Computed values

BaCm2Si2S8 (space group Cc) by DFT (r2SCAN) → calculated energy gap including spin-orbit interaction 2.43 eV
Ba2SrSb2 (space group P-3m1) by revTPSS (remark: doubtful: it includes the strain energy of another functional's geometry) → ΔE_f -1.07 eV atom⁻¹
H4N2TeZn (space group P2_1) by r²SCAN+rVV10 → in-plane electron effective mass 0.36 m_0, density-of-states mass of conduction electrons 0.82 m_0, electron effective density of states (Nc) at 300 K 1.9e+19 cm^-3, energy distance from the lowest conduction band to the next 0.25 eV, hole effective mass m_h* 0.46 m_0, in-plane m_h* 0.30 m_0
Au3Te4Zr (space group P-43m) by r²SCAN+rVV10 → ħω_p (intraband, unscreened) 2.69 eV, lowest plasmon excitation energy 13.26 eV, solar absorptance at zero transmittance 67 %, fraction of daylight transmitted by a 10-nm-thick film 37 %, avg. Im ε_inter for λ from 800 to 2500 nm 5.3
N8Nb5Ta3 (space group P3m1) by DFT (PBEsol) → ΔE_f -1.37 eV atom⁻¹
C15H17FN2O2 (space group P-1) by r²SCAN+rVV10 → ΔE_f -0.20 eV atom⁻¹
rock-salt PbSe by HSE06+SOC → m_e* 0.07 m_0; vs observed: electron mass = 0.3 m_e (average weighted mass)
coesite (O2Si), hole transport by r²SCAN+SOC → 300 K Seebeck coefficient when doped to 1e+18 carriers per cubic centimeter 679 μV K⁻¹, 300 K Seebeck coefficient when doped to 1e+19 carriers per cubic centimeter 481 μV K⁻¹, 300 K Seebeck coefficient when doped to 1e+20 carriers per cubic centimeter 286 μV K⁻¹, 300 K Seebeck coefficient when doped to 1e+21 carriers per cubic centimeter 122 μV K⁻¹
Sr3LaRhO6 (space group R-3c), (01-12) surface, ending in half a plane of SrLa over O, from the bulk band edges by hybrid DFT (HSE06) (remark: The ionisation energy lies outside the usual range, so it may be wrong) → E_vac − E_CBM -1.48 eV
MnH2CPO6 (space group C2/m) by r²SCAN+U → valence-band separation E_v1 − E_v2 within the VBM spin channel 0.00 eV
In2Ti5W (space group I4/mmm) by DFT (r2SCAN) (remark: metallic, and in good metals electrons carry most of the heat) → electronic thermal conductivity LσT at 300 K (Wiedemann–Franz) 8.0 W/m-K, B/G 2.09, speed of sound (longitudinal) 5.23 km s⁻¹, transverse acoustic velocity 2.83 km s⁻¹, average speed of sound 3.16 km s⁻¹, Debye characteristic temperature 360 K, lower limit of lattice thermal conductivity 0.89 W/m-K
CuPdSn2 (space group P2_1/m) by DFT (r2SCAN) → bare plasma frequency ω_pl 6.23 eV, RMS Fermi velocity 9.28 ×10⁵ m/s, ρ·λ 12.3 ×10⁻¹⁶ Ω m², min. plasma freq. 5.17 eV, maximum Drude plasma frequency 6.91 eV, ρλ product along the best axis 10.4 ×10⁻¹⁶ Ω m²
TiTaMg2 (space group P4/mmm) by MACE-MPA-0 (machine-learned potential) → wavenumber of the lowest-lying optical phonon at the Brillouin zone centre (negative if imaginary) 86.81 cm-1
Cl3KV (space group P6_3/mmc) by r²SCAN+SOC → magnetocrystalline anisotropy K -0.070 MJ/m³, magnetocrystalline anisotropy energy -0.053 meV per magnetic atom
CoCrP2 (space group P2_1/m) by DFT (r2SCAN) → number of electrons in occupied 3d states per Cr atom 5.1, DOS-weighted average of E − E_F over occupied Cr 3d states -2.55 eV, number of electrons in occupied 3d states per Co atom 7.9, DOS-weighted average of E − E_F over occupied Co 3d states -2.53 eV, number of electrons in occupied 3p states per P atom 3.7, DOS-weighted average of E − E_F over occupied P 3p states -4.48 eV
(001) Cu3Ni surface (space group Pmmn), slab thickness = 17.2 Å by DFT (PBEsol) → density of states within about 0.2 eV of the Fermi energy 0.452 states/eV per atom
SrCaGe3 (space group Cmcm) by hybrid DFT (HSE06) → calculated electronic band gap 0.00 eV
NbTaAl2 (space group Cmmm) by PBEsol+DMFT → largest local d moment surviving at long times in the paramagnet 0.089 μ_B, maximum instantaneous local moment of a d shell 1.706 μ_B, QP mass enhancement 1.051
Pd2S4Sr (space group P2_1/m) by DFT (r2SCAN) → principal component of the electric field gradient at the strontium site -3.25 ×10²¹ V/m², Sr-site field-gradient asymmetry parameter 0.40, abs(C_Q) for Sr 24.0 MHz, highest Sr NQR frequency 3.95 MHz
S-Ge glass (32 at.% Ge, balance S) by r²SCAN+rVV10 (remark: a learned potential made the glass) → harmonic specific heat at 500 K 0.527 J/(g K), harmonic specific heat at 600 K 0.535 J/(g K)
CsHgLiS2 (space group Cmme) by r²SCAN+rVV10 → principal component of the electric field gradient at the cesium site 2.25 ×10²¹ V/m², Cs-site field-gradient asymmetry parameter 0.67, abs(C_Q) for Cs 0.187 MHz, highest Cs NQR frequency 0.038 MHz, principal component of the electric field gradient at the lithium site 0.06 ×10²¹ V/m², Li-site field-gradient asymmetry parameter 0.07
Cr2KO8Tl (space group P-3) by DFT (r2SCAN) → number of electrons in occupied 3p states per K atom 6.0, DOS-weighted average of E − E_VBM over occupied K 3p states -10.80 eV, number of electrons in occupied 6s states per Tl atom 0.7, DOS-weighted average of E − E_VBM over occupied Tl 6s states -5.58 eV, number of electrons in occupied 6p states per Tl atom 0.6, DOS-weighted average of E − E_VBM over occupied Tl 6p states -3.53 eV
Ga2MgSe4 (space group I-42m) by r²SCAN+rVV10 → formation energy relative to the convex hull 17 meV per atom, atomization energy per atom 3.58 eV atom⁻¹, ρ_calc 4.58 g/cm³
BiF4 (space group I4/mmm) by r²SCAN+rVV10 → ΔE_f -2.15 eV atom⁻¹
Y5Ru4Pd (space group P4/mmm) by DFT (r2SCAN) → imaginary dielectric function ε_2 (interband only) at 3 eV 11, imaginary dielectric function ε_2 (interband only) at 5 eV 9.5
PbSnO3/Sr0.5Pb0.5SnO3 interface on a (001) PbSnO3 substrate by a dielectric-dependent hybrid+SOC → hole barrier from PbSnO3 into Sr0.5Pb0.5SnO3 0.147 eV, calculated energy gap of PbSnO3 3.003 eV, calculated energy gap of Sr0.5Pb0.5SnO3 3.263 eV
Cu2O4Si (space group I-42d) by hybrid DFT (HSE06) (remark: doubtful) → V/N 11.3 Å³/atom
As2Te (space group P-3m1) by r²SCAN+D3(BJ) → calculated electronic band gap 0.00 eV
AsBaF7 (space group P-1), oxygen on the fluorine site (O_F), 2i, frac. coords. 0.13 0.18 0.58, growth conditions minimizing the defect's E_form by r²SCAN with HSE06 band edges → E_form at the VBM (q = +1) 0.59 eV, E_form at the VBM (q = 0) 1.87 eV, E_form at the VBM (q = -1) 4.53 eV
film of cubic BaO (100) on cubic GaAs (110) by r²SCAN+rVV10 → ideal work of separation (W_sep) 0.331 J/m2, minimum interfacial distance 3.40 Å, dipole potential step across the interface -0.763 eV
MgP2Sr2 (space group Cmc2_1) by r²SCAN+rVV10 → ΔE(VB1–VB2) 0.11 eV
Cd2HgMgS4 (space group P3m1) by PET-MAD-S 1.6+D3(BJ) (machine-learned potential) → wavenumber of the lowest-lying optical phonon at the Brillouin zone centre (negative if imaginary) 25.01 cm-1, average κ_L at 300 K 2.971 W/m-K, κ_ph(300 K) perpendicular to the c axis 3.961 W/m-K, κ_L along the c axis at 300 K 0.991 W/m-K, mean κ_lat of the monoisotopic crystal at T = 300 K 3.054 W/m-K